{"compound": "Ta-V-Mn compound Ta3VMn2", "space_group": "P4/mmm", "method": "r²SCAN", "convex hull distance ΔE_hull [meV atom⁻¹]": 52, "E_coh [eV per atom]": 5.92, "electronic DOS g(E_F) [per eV per atom]": 0.52, "bare electronic specific heat coefficient γ [mJ/(mol K²)]": 7.32, "D_calc [g/cm^3]": 13.29, "E_form (SOC) [eV per atom]": -0.099}
{"compound": "barium manganese arsenide Ba2MnAs2", "space_group": "Ibam", "method": "r2SCAN+rVV10", "heat capacity at constant volume (50 K) [J/(mol K)]": 58.5, "heat capacity at constant volume (100 K) [J/(mol K)]": 97.0, "heat capacity at constant volume (200 K) [J/(mol K)]": 116.5, "heat capacity at constant volume (298 K) [J/(mol K)]": 121.0, "heat capacity at constant volume (600 K) [J/(mol K)]": 123.5, "heat capacity at constant volume (1000 K) [J/(mol K)]": 124.5}
{"compound": "PbSi7", "space_group": "Cmm2", "method": "GGA-PBEsol", "lowest zone-centre optic mode frequency (negative when imaginary) [cm⁻¹]": 58.28, "mean linear thermal expansivity at 300 K [ppm/K]": 2.087, "Grüneisen γ(300 K)": 0.299, "constant-pressure heat capacity (Cp) at 300 K [J/(mol K)]": 168.72, "S_298.15 [J/(mol K)]": 207.28}
{"compound": "scandium palladium phosphide ScPdP", "space_group": "Pnma", "method": "r²SCAN", "convex hull distance ΔE_hull [meV atom⁻¹]": 0.0, "E_coh [eV per atom]": 5.17, "electronic DOS g(E_F) [per eV per atom]": 0.03, "bare electronic specific heat coefficient γ [mJ/(mol K²)]": 0.24, "D_calc [g/cm^3]": 6.40}